Simulation summary

At the r2SCAN level, FeMnZn₄ (No. 123) (+1.6% uniaxial strain along [100]) shows a magnetic moment of 1.08 μ_B/atom.